Simulation summary

NbVCu2Ge4 in P4mm by r2SCAN -> mean Bader charge on niobium atoms 1.05 e, mean Bader charge on vanadium atoms 1.00 e, mean Bader charge on copper atoms -0.10 e, mean Bader charge on germanium atoms -0.46 e
SrPt6Ga12 in R-3m by r2SCAN -> mean Bader charge on strontium atoms 1.41 e, mean Bader charge on platinum atoms -1.17 e, mean Bader charge on gallium atoms 0.46 e
Mg4AuSn in R-3m by r2SCAN -> mean Bader charge on magnesium atoms 1.48 e, mean Bader charge on gold atoms -3.13 e, mean Bader charge on tin atoms -2.80 e
Ba2CuF7 in C2/c by r2SCAN -> mean Bader charge on barium atoms 1.74 e, mean Bader charge on copper atoms 1.59 e, mean Bader charge on fluorine atoms -0.72 e
Zr2V4Ga3C3 in C2/c by r2SCAN -> mean Bader charge on zirconium atoms 1.61 e, mean Bader charge on vanadium atoms 1.19 e, mean Bader charge on gallium atoms -0.79 e, mean Bader charge on carbon atoms -1.86 e
TiSnS2 in P63/mmc by r2SCAN -> mean Bader charge on titanium atoms 1.68 e, mean Bader charge on tin atoms 0.45 e, mean Bader charge on sulfur atoms -1.07 e
Sr3Pd4Zn2 in C2/m by r2SCAN -> mean Bader charge on strontium atoms 1.36 e, mean Bader charge on palladium atoms -1.01 e, mean Bader charge on zinc atoms -0.01 e
Cs2TlBiBr6 in P2_1/c by r2SCAN+rVV10 -> mean Bader charge on cesium atoms 0.86 e, mean Bader charge on thallium atoms 0.68 e, mean Bader charge on bismuth atoms 1.51 e, mean Bader charge on bromine atoms -0.65 e
Na5NdW4O16 in I4_1/a by r2SCAN -> mean Bader charge on sodium atoms 0.90 e, mean Bader charge on neodymium atoms 2.33 e, mean Bader charge on tungsten atoms 2.96 e, mean Bader charge on oxygen atoms -1.17 e
LaRuGeN in P4/nmm by r2SCAN -> mean Bader charge on lanthanum atoms 1.82 e, mean Bader charge on ruthenium atoms -0.48 e, mean Bader charge on germanium atoms 0.36 e, mean Bader charge on nitrogen atoms -1.71 e
barium hexahydroxostannate in P2_1/c by r2SCAN -> mean Bader charge on barium atoms 1.68 e, mean Bader charge on tin atoms 2.59 e, mean Bader charge on oxygen atoms -1.30 e, mean Bader charge on hydrogen atoms 0.59 e
Sc3Cu3Bi4 in I-43d by r2SCAN -> mean Bader charge on scandium atoms 1.55 e, mean Bader charge on copper atoms -0.59 e, mean Bader charge on bismuth atoms -0.72 e
Ni2P5O16 in P2/c by r2SCAN+U -> mean Bader charge on nickel atoms 1.65 e, mean Bader charge on phosphorus atoms 3.88 e, mean Bader charge on oxygen atoms -1.42 e
Hf2Co2Si in Cmmm by r2SCAN -> mean Bader charge on hafnium atoms 1.47 e, mean Bader charge on cobalt atoms -1.15 e, mean Bader charge on silicon atoms -0.63 e
La8PtCu2 in C2/m by r2SCAN -> mean Bader charge on lanthanum atoms 0.72 e, mean Bader charge on platinum atoms -2.31 e, mean Bader charge on copper atoms -1.71 e
Sr3Mg4 in I4/mmm by r2SCAN -> mean Bader charge on strontium atoms 0.99 e, mean Bader charge on magnesium atoms -0.74 e